Computed values

formula & space group & theory & result \\
\hline
Co$_4$PdCu & Cm, monoclinic & MACE-MPA-0 (machine-learned potential) & volume of the conventional unit cell (Z = 2) 143.4 Å³ \\
AsNF8 & P1 & r2SCAN+D4 & volume of the conventional unit cell (Z = 1) 141.8 Å³ \\
BaZrAl$_4$Si$_3$Ge & Pm, monoclinic & vdW-DF-C09 & volume of the conventional unit cell 210.0 Å³; number of atoms in the cell 10 \\
ordered Ta$_2$Al$_{0.5}$Ga$_{0.5}$ & I422, tetragonal & rev-vdW-DF2 & volume of the conventional unit cell (12 atoms) 203.5 Å³; volume per atom 16.96 Å³ \\
ZrVC & R3m, rhombohedral & PBE & volume of the conventional unit cell (hexagonal axes) 125.6 Å³; number of atoms in the cell 9; volume per atom 13.96 Å³ \\
NiCuAg$_2$ & C2/m, monoclinic & r2SCAN & volume of the conventional unit cell (Z = 2) 113.6 Å³; volume per atom 14.20 Å³ \\
MnFe$_2$Ni$_5$ & C222, orthorhombic & MACE-MPA-0 (machine-learned potential) & volume of the conventional unit cell 183.4 Å³; number of formula units Z 2 \\
ZrPdAl & Cmcm, orthorhombic & r2SCAN & volume of the conventional unit cell (Z = 4) 212.0 Å³ \\
Ti$_3$InAl$_4$N$_8$ & P3m1, trigonal & r2SCAN & volume of the conventional unit cell (16 atoms) 188.3 Å³ \\
ZnGeS2 & R3m & rev-vdW-DF2 & volume of the conventional unit cell (hexagonal axes) 251.8 Å³; number of atoms in the cell 12 \\
Ba$_2$V$_3$RuAs$_4$ & C2/m, monoclinic & r2SCAN & volume of the conventional unit cell (Z = 4) 873.2 Å³ \\
WMoSe2Te2 & P-6m2 & optB88-vdW & volume of the conventional unit cell (6 atoms) 144.0 Å³; volume per atom 24.01 Å³ \\
ZrPdSi$_2$ & R$\bar{3}$m, rhombohedral & SG4 & volume of the conventional unit cell (hexagonal axes, 12 atoms) 190.4 Å³ \\
ordered In$_{0.5}$Al$_{1.5}$BN$_3$ & P1, triclinic & PBE & volume of the conventional unit cell 123.0 Å³; number of atoms in the cell 12 \\
LiMnSnO4 & Imma & PBE & volume of the conventional unit cell (Z = 4) 332.6 Å³ \\
Ga2AlAs3 & I-4m2 & vdW-DF-cx & volume of the conventional unit cell 283.5 Å³; number of formula units Z 2 \\
SrCa$_4$Ir & I4/m, tetragonal & r2SCAN & volume of the conventional unit cell (12 atoms) 473.0 Å³; volume per atom 39.42 Å³ \\
TiAg & P$\bar{6}$m2, hexagonal & r2SCAN & volume of the conventional unit cell 33.97 Å³; number of formula units Z 1 \\
CaNi$_2$As$_2$ & P4/nmm, tetragonal & r2SCAN & volume of the conventional unit cell (Z = 2) 162.1 Å³; volume per atom 16.21 Å³ \\
CuSn$_6$Sb$_2$ & P$\bar{6}$2m, hexagonal & SG4 & volume of the conventional unit cell 224.7 Å³; number of atoms in the cell 9 \\
In6P2As3Sb & Cm & GFN1-xTB (tight binding) & volume of the conventional unit cell 680.5 Å³; number of formula units Z 2 \\
GeHf$_2$N$_4$ & Pm, monoclinic & PBEsol & volume of the conventional unit cell (14 atoms) 210.5 Å³ \\
Ti$_4$Pt$_4$In$_2$BiSb & I$\bar{4}$, tetragonal & AM05 & volume of the conventional unit cell 473.7 Å³; number of formula units Z 2 \\
ordered CsSbSe$_{0.5}$Te$_{1.5}$ & P1, triclinic & MACE-MPA-0 (machine-learned potential) & volume of the conventional unit cell (8 atoms) 387.3 Å³ \\